Simulation summary

According to GW (G₀W₀@r2SCAN), Ag₆SeSF₂ [P1] has a theoretical band gap of 1.35 eV.
At the DFT (r2SCAN) level, Pd5Zn2As [Pbam] shows a permittivity at 633 nm (ε1) of -5.9 and a permittivity at 633 nm (ε2) of 21.